DFT results

formula  space group  system  method  result
Fe1 Ga1 Mn2  No. 216  biaxially strained by -2% in the (001) plane  PET-OMat-S (machine-learned potential)  energy relative to the unstrained structure 4.627 meV/atom; mean biaxial stress (tension positive) -3.020 GPa
ZnAl2O4 spinel  Fd-3m  -2.25% uniaxial strain along [110], other dimensions held  WC  energy relative to the unstrained structure 5.453 meV/atom; uniaxial stress (tension positive) -8.188 GPa
Ge8 Pb1 Sn3  No. 156  biaxially strained by -0.75% in the (11-20) plane  rVV10  energy relative to the unstrained structure 0.971 meV/atom; mean biaxial stress (tension positive) -0.625 GPa
wurtzite InP  P63mc  -1.6% uniaxial strain along [11-20]  Vashishta (force field)  energy relative to the unstrained structure 1.688 meV/atom; uniaxial stress (tension positive) -1.298 GPa
As1 Mg4 P2 Rb1  No. 123  +3.6% uniaxial deformation along [100], cell otherwise fixed  PET-OMat-S+D3(BJ) (machine-learned potential)  energy relative to the unstrained structure 8.413 meV/atom; uniaxial stress (tension positive) 3.062 GPa
Mg2 N4 Si1 Sn1  No. 82  under uniaxial strain of -2% in the [001] direction  DFT-PBEsol  energy relative to the unstrained structure 1.137 meV/atom; uniaxial stress (tension positive) -1.491 GPa
Mn4 Ni1 Ta5  No. 123  (001) biaxial strain, ε_∥ = +3%, ε_⊥ = 0  MACE-MPA-0 (machine-learned potential)  energy relative to the unstrained structure 40.05 meV/atom; mean biaxial stress (tension positive) 13.63 GPa
Li2Hg2PSb  R3m  -0.5% uniaxial strain along [1-100]  HISS+SOC  energy relative to the unstrained structure 0.112 meV/atom; uniaxial stress (tension positive) -0.351 GPa
Cs3AuGe4  Pmmn  -1.5% uniaxial strain along [010], other dimensions held  DFT-PBEsol  energy relative to the unstrained structure 0.672 meV/atom; uniaxial stress (tension positive) -0.387 GPa
Hg2 Se3 Te1 Zn2  No. 8  (001) biaxial strain, ε_∥ = +2.4%, ε_⊥ = 0  DFT-r2SCAN  energy relative to the unstrained structure 11.24 meV/atom; mean biaxial stress (tension positive) 2.596 GPa
Cl2 Se2 Th1  No. 12  biaxially strained by -3% in the (001) plane  rVV10  energy relative to the unstrained structure 11.07 meV/atom; mean biaxial stress (tension positive) -2.052 GPa
In3AlN3As  Pm  +2.4% biaxial strain in the (100) plane, other dimensions held  DFT-PBEsol  energy relative to the unstrained structure 14.65 meV/atom; mean biaxial stress (tension positive) 5.663 GPa